First-principles data

Compound; Symmetry; Functional; Conventional cell volume (Z = 4) [Å³]
W2ThSiC; Cmcm, No. 63; DFT-r2SCAN; 337.6